First-principles data

At the r2SCAN+rVV10 level, Rb2N3 (Fdd2) shows a cell volume (40 atoms) of 1541 Å³.
At the LDA level, rock-salt YN (Fm-3m) shows a cell volume (8 atoms) of 111.7 Å³.
According to PET-OMat-S+D3(BJ) (machine-learned potential), ScInAl2N4 (C2/m) has a cell volume of 160.7 Å³ and a number of formula units Z of 2.
At the r2SCAN+U level, MnRe2O6 (C2/m) shows a cell volume (Z = 2) of 203.4 Å³.
At the r2SCAN+rVV10 level, CsAlTe2 (I4/mcm) shows a cell volume of 584.6 Å³ and a number of atoms in the cell of 16.
At the r2SCAN level, Gd3Ni2Pb (P21/m) shows a cell volume (Z = 2) of 287.8 Å³.
According to HSE06, BaMg2P2O8 (P-3) has a cell volume of 199.1 Å³ and a number of formula units Z of 1.
At the r2SCAN level, K2MgGeO4 (I-4) shows a cell volume (16 atoms) of 246.9 Å³ and a volume per atom of 15.43 Å³.
At the r2SCAN+rVV10 level, C18H8F6N2 (P21/c) shows a cell volume (Z = 2) of 709.2 Å³.
According to PET-MAD-S 1.6 (machine-learned potential), TiOsP (P-62m) has a cell volume of 125.1 Å³, a number of formula units Z of 3 and a volume per atom of 13.90 Å³.
According to CHGNet 0.3.0 (machine-learned potential), MnF2 (I4/mmm) has a cell volume of 72.69 Å³ and a number of formula units Z of 2.
At the PET-OMat-S (machine-learned potential) level, WMoRhCo5 (Amm2) shows a cell volume of 192.7 Å³ and a number of atoms in the cell of 16.